First-principles data

[EV93] AcZn2PAs3N (Cm): harmonic average of the effective mass of holes over crystal directions = 0.481 m0
[PBEsol] CsGeTeS2 (P1) (remark: doubtful): harmonic average of the effective mass of holes over crystal directions = 0.403 m0
[HSE06] In5GaP5Sb (Pmm2) (remark: doubtful): harmonic average of the effective mass of holes over crystal directions = 0.178 m0
[TASK] Ba2LuPO6 (Fm-3m) (remark: doubtful): harmonic average of the effective mass of holes over crystal directions = 1.915 m0
[r2SCAN+SOC] Ba2SrMgS4 (P2/m): harmonic average of the effective mass of holes over crystal directions = 0.577 m0
[r²SCAN] Li2AgPS4 (I-42m): harmonic average of the effective mass of holes over crystal directions = 1.055 m0
[r²SCAN] Ca2BiTaO6 (C2/m): harmonic average of the effective mass of holes over crystal directions = 0.574 m0, total energy with respect to the Amm2 structure = -125.6 meV per atom
[AM05] SrCaNBr (R-3m) (remark: doubtful): harmonic average of the effective mass of holes over crystal directions = 2.335 m0
[r²SCAN] BaTi2O5 (C2/m), pressure: 12 GPa: harmonic average of the effective mass of holes over crystal directions = 2.536 m0
[r2SCAN+D3(BJ)] As2OS2 (P1): harmonic average of the effective mass of holes over crystal directions = 0.516 m0
[HSE06] LiAlSe2 (P-4m2) (remark: doubtful): harmonic average of the effective mass of holes over crystal directions = 0.963 m0
[rev-vdW-DF2] BaSrBiBr (R-3m) (remark: doubtful): harmonic average of the effective mass of holes over crystal directions = 3.027 m0
[r2SCAN+rVV10] C4H12F4O2Te2Pb2 (P-1), pressure: 4.5 GPa: harmonic average of the effective mass of holes over crystal directions = 1.672 m0
[HSE06] Ca4SbTe2Br (Cccm): harmonic average of the effective mass of holes over crystal directions = 0.358 m0, median optical excitation energy = 5.225 eV
[LDA] CdGa4P4Se (R3m): harmonic average of the effective mass of holes over crystal directions = 0.208 m0
[LDA] ordered Sn0.375Si0.625 (P-43m): harmonic average of the effective mass of holes over crystal directions = 0.178 m0, arithmetic mean of the Voigt and Reuss shear moduli = 47.16 GPa, Hill Young's modulus E_H = 116.3 GPa, elastic constant C11 = 119.2 GPa, elastic constant C12 = 49.42 GPa
[MGGAC] MgCd4S2Se3 (R3m): harmonic average of the effective mass of holes over crystal directions = 0.451 m0
[r2SCAN+rVV10] Cs2BaMnBr6 (P-3m1) (remark: doubtful): harmonic average of the effective mass of holes over crystal directions = 2.174 m0
[MS1] MgCdSTe (R3m): harmonic average of the effective mass of holes over crystal directions = 0.336 m0
[r²SCAN] BaCaAuO2Cl (P2/m): harmonic average of the effective mass of holes over crystal directions = 2.943 m0, arithmetic mean of the Voigt and Reuss shear moduli = 18.76 GPa, Hill Young's modulus E_H = 49.99 GPa, alloy formation enthalpy from the R-3m parent compounds Ba2AuO2Cl and Ca2AuO2Cl = 35.60 meV per atom, Poisson's ratio (Voigt–Reuss–Hill average) = 0.333, aggregate compressional wave velocity V_P = 3.700 km/s
[PBEsol] RhAlF6 (R-3) (remark: doubtful): harmonic average of the effective mass of holes over crystal directions = 6.193 m0
[PBEsol] Na5NpO6 (C2/m), ε_biax = +2.25% in the (100) plane, all other strains zero: harmonic average of the effective mass of holes over crystal directions = 3.260 m0, E_strain = 5.155 meV per atom, mean in-plane normal stress in the tension-positive convention = 2.691 GPa
[rev-vdW-DF2] WMoTe4 (Cmm2), sheet, 2 layers: harmonic average of the effective mass of holes over crystal directions = 0.515 m0
[mBEEF] NaLi2AuI4 (I-42m) (remark: doubtful): harmonic average of the effective mass of holes over crystal directions = 1.373 m0